DFT results

Q: What does rev-vdW-DF2 give for reidite (ZrSiO4)?
A: The volume of the conventional unit cell (Z = 4) is 239.2 Å³.

Q: What does PBE give for InGa5SbAs5 in P3m1?
A: The cell volume is 311.4 Å³, the number of atoms in the cell is 12 and the volume per atom is 25.95 Å³.

Q: What does r2SCAN+D3(BJ)-ATM give for pyrite-type PtN2?
A: The cell volume is 111.4 Å³ and the number of atoms in the cell is 12.

Task: estimate the MACE-MPA-0 (machine-learned potential) result for the Mo-W-Pt-Au compound MoW3Pt6Au6 in I4mm.
Answer: cell volume 535.4 Å³, number of formula units Z 2 and volume per atom 16.73 Å³

Task: estimate the LAK result for Pb3CdSe4 in I4/mmm.
Answer: unit cell volume 475.5 Å³ and number of atoms in the cell 16

Q: What does PBEsol give for Cd2SeTe in I-42d?
A: The unit-cell volume is 496.1 Å³, the number of formula units Z is 4 and the volume per atom is 31.01 Å³.

Q: What does r2SCAN+rVV10 give for zinc gold gallium selenide (ZnAu3GaSe4) in P1?
A: The unit cell volume (Z = 1) is 217.3 Å³ and the volume per atom is 24.15 Å³.

Q: What does r2SCAN give for scandium ruthenium platinum germanide (Sc3RuPt2Ge3) in Amm2?
A: The volume of the unit cell (Z = 2) is 301.5 Å³.

Task: estimate the HSE06 result for bismuth sulfide (Bi2S3) in R-3c.
Answer: unit cell volume (hexagonal axes, Z = 6) 838.2 Å³

Q: What does r2SCAN give for the La-Al compound La4Al3 in P6/mmm?
A: The unit cell volume (7 atoms) is 194.2 Å³ and the volume per atom is 27.75 Å³.

Q: What does PET-OMat-S (machine-learned potential) give for lead germanide (Pb3Ge5) in Amm2 (remark: doubtful: it relaxed to a cell whose proportions differ from the given one's by over 8%)?
A: The unit cell volume is 493.8 Å³ and the number of atoms in the cell is 16.

Task: estimate the r2SCAN result for NbAsO4 in P21.
Answer: unit cell volume (Z = 2) 198.8 Å³ and volume per atom 16.57 Å³

Task: estimate the PBEsol result for the Zr-Cr-Fe compound Zr2CrFe3 in R-3m (remark: not the ground state).
Answer: unit-cell volume (hexagonal axes) 245.8 Å³, number of atoms in the cell 18 and volume per atom 13.66 Å³

Task: estimate the SevenNet-l3i5 (machine-learned potential) result for barium aluminum silicide (BaAl4Si3) in P4/mmm.
Answer: conventional cell volume (Z = 1) 173.0 Å³ and volume per atom 21.63 Å³

Task: estimate the PET-OMat-S (machine-learned potential) result for the Pt-Ag compound PtAg2 in P2/m.
Answer: unit cell volume 202.3 Å³ and number of atoms in the cell 12

Task: estimate the r2SCAN+rVV10 result for BaGeSb in Cmcm.
Answer: cell volume (12 atoms) 385.6 Å³

Q: What does PBEsol give for Cu3AgCd2Si2Se8 in C2?
A: The conventional cell volume (32 atoms) is 722.5 Å³.

Q: What does HSE06 give for La2SeS2 in Pnma?
A: The volume of the unit cell (20 atoms) is 524.0 Å³.

Task: estimate the HISS result for the Ag-Ni-Ga compound AgNi2Ga in P4/mmm.
Answer: unit cell volume (Z = 1) 51.07 Å³

Q: What does SCAN give for Be2NH in R-3m?
A: The unit-cell volume (hexagonal axes, Z = 3) is 83.40 Å³.

Task: estimate the SCAN result for the Co-Ni-Ga compound Co2NiGa in P4/mmm.
Answer: cell volume V 45.05 Å³, number of atoms in the cell 4 and volume per atom 11.26 Å³

Task: estimate the r2SCAN result for strontium aluminum germanide (SrAlGe) in P-6m2.
Answer: cell volume V (3 atoms) 76.41 Å³

Task: estimate the PBEsol result for the Ti-Mn-Fe-Mo compound Ti10Mn8FeMo in I4/mmm.
Answer: conventional cell volume 517.2 Å³, number of atoms in the cell 40 and volume per atom 12.93 Å³

Task: estimate the PET-OMat-S (machine-learned potential) result for the Zr-Nb-Co compound Zr2NbCo2 in Immm.
Answer: cell volume (Z = 2) 171.4 Å³ and volume per atom 17.14 Å³

Task: estimate the r2SCAN+rVV10 result for bismuth selenide (Bi2Se3) in P21/m.
Answer: cell volume 305.5 Å³, number of atoms in the cell 10 and volume per atom 30.55 Å³

Task: estimate the r2SCAN result for the Na-Au-Tl compound NaAu2Tl in Cmcm.
Answer: unit-cell volume (Z = 4) 393.1 Å³ and volume per atom 24.57 Å³

Task: estimate the r2SCAN result for the Hf-Ta-Co-Al compound HfTaCo4Al2 in R-3m.
Answer: unit cell volume (hexagonal axes, 24 atoms) 318.0 Å³ and volume per atom 13.25 Å³

Q: What does r2SCAN+rVV10 give for Th2Pd2Se in I4/mmm?
A: The unit-cell volume is 460.6 Å³ and the number of formula units Z is 4.

Task: estimate the r2SCAN+rVV10 result for KTl(CN)4 in I41/a.
Answer: unit cell volume 786.4 Å³, number of formula units Z 4 and volume per atom 19.66 Å³

Task: estimate the PET-OMat-S (machine-learned potential) result for cobalt nickel boride (CoNiB2) in P21/m.
Answer: unit cell volume (8 atoms) 63.28 Å³

Q: What does HSE06 give for Al2ZrO5 in Cmcm?
A: The cell volume V (Z = 4) is 355.4 Å³ and the volume per atom is 11.11 Å³.

Task: estimate the r2SCAN result for CdZn4STe4 in Cm.
Answer: volume of the conventional unit cell 558.7 Å³, number of atoms in the cell 20 and volume per atom 27.94 Å³